Nb2 S5 Se1 W1 (No. 8) / r2SCAN+rVV10 / mean Bader charge (Nb): 1.69 e / mean Bader charge (W): 1.42 e / mean Bader charge (Se): -0.62 e / mean Bader charge (S): -0.83 e
C₂₂H₁₂N₂O₂S (No. 2) / r2SCAN+rVV10 / mean Bader charge (C): 0.04 e / mean Bader charge (H): 0.08 e / mean Bader charge (O): -1.36 e / mean Bader charge (N): -1.36 e / mean Bader charge (S): 3.52 e
Pd2 Pt5 Ta1 (No. 139) / r2SCAN / mean Bader charge (Ta): 1.91 e / mean Bader charge (Pd): 0.05 e / mean Bader charge (Pt): -0.40 e
Ba1 Li3 N3 Tc1 (No. 148) / r2SCAN / mean Bader charge (Li): 0.87 e / mean Bader charge (Ba): 1.31 e / mean Bader charge (Tc): 1.07 e / mean Bader charge (N): -1.66 e
Pd5 S1 Y1 (No. 123) / r2SCAN / mean Bader charge (Y): 1.76 e / mean Bader charge (Pd): -0.26 e / mean Bader charge (S): -0.44 e
Ba5 Pd6 (No. 65) / r2SCAN / mean Bader charge (Ba): 1.17 e / mean Bader charge (Pd): -0.98 e
MoSeS3Cl (P-1) / r2SCAN+rVV10 / mean Bader charge (Mo): 1.40 e / mean Bader charge (Se): 0.10 e / mean Bader charge (S): -0.33 e / mean Bader charge (Cl): -0.52 e
Fe1 Ni1 (No. 51) / r2SCAN / mean Bader charge (Fe): 0.36 e / mean Bader charge (Ni): -0.36 e
Ag6 Ga4 Sr1 (No. 187) / r2SCAN / mean Bader charge (Sr): 1.41 e / mean Bader charge (Ag): -0.29 e / mean Bader charge (Ga): 0.09 e
Cu3 Mg4 (No. 191) / r2SCAN / mean Bader charge (Cu): -1.23 e
Na2 Np1 S4 Tl1 (No. 10) / r2SCAN / mean Bader charge (Na): 0.87 e / mean Bader charge (Tl): 0.64 e / mean Bader charge (Np): 2.02 e / mean Bader charge (S): -1.10 e
Ba1 La2 O8 Te1 (No. 2) / r2SCAN / mean Bader charge (Ba): 1.67 e / mean Bader charge (La): 2.20 e / mean Bader charge (Te): 3.40 e / mean Bader charge (O): -1.18 e
Ag5 Al1 Ca2 Zn2 (No. 127) / r2SCAN / mean Bader charge (Ca): 1.39 e / mean Bader charge (Ag): -0.70 e / mean Bader charge (Zn): -0.07 e / mean Bader charge (Al): 0.88 e
Sr2CuAg3Sn4 (P-4m2) / r2SCAN / mean Bader charge (Sr): 1.42 e / mean Bader charge (Cu): -0.29 e / mean Bader charge (Ag): -0.60 e / mean Bader charge (Sn): -0.19 e
Lu1 O9 Ta3 (No. 11) / r2SCAN / mean Bader charge (Lu): 2.28 e / mean Bader charge (Ta): 3.04 e / mean Bader charge (O): -1.27 e
tricalcium borate (Ca₃(BO₃)₂) (No. 2) / r2SCAN / mean Bader charge (Ca): 1.61 e / mean Bader charge (B): 2.40 e / mean Bader charge (O): -1.60 e
Br12 Fr5 Sb2 (No. 12) / r2SCAN+rVV10 / mean Bader charge (Fr): 0.87 e / mean Bader charge (Sb): 1.47 e / mean Bader charge (Br): -0.61 e
Ni1 Sr4 (No. 221) / r2SCAN / mean Bader charge (Sr): 0.62 e / mean Bader charge (Ni): -2.48 e
Fe1 Mn1 Ti6 (No. 139) / r2SCAN / mean Bader charge (Ti): 0.53 e / mean Bader charge (Mn): -1.45 e / mean Bader charge (Fe): -1.74 e
C12H10F13IN2S (P-1) / r2SCAN+rVV10 / mean Bader charge (C): 0.86 e / mean Bader charge (H): 0.14 e / mean Bader charge (N): -1.32 e / mean Bader charge (S): 0.26 e / mean Bader charge (I): -0.70 e / mean Bader charge (F): -0.66 e
Co1 Cr1 N2 (No. 160) / r2SCAN / mean Bader charge (Co): 1.09 e / mean Bader charge (Cr): 1.58 e / mean Bader charge (N): -1.33 e
Mn4 Ta1 Ti1 (No. 216) / r2SCAN / mean Bader charge (Ti): 1.32 e / mean Bader charge (Ta): 0.58 e / mean Bader charge (Mn): -0.48 e
Ag2 O1 Sr6 (No. 14) / r2SCAN / mean Bader charge (Sr): 1.10 e / mean Bader charge (Ag): -2.51 e / mean Bader charge (O): -1.60 e
orthorhombic MnNiGe (Pnma) / r2SCAN / mean Bader charge (Mn): 0.77 e / mean Bader charge (Ni): -0.30 e / mean Bader charge (Ge): -0.47 e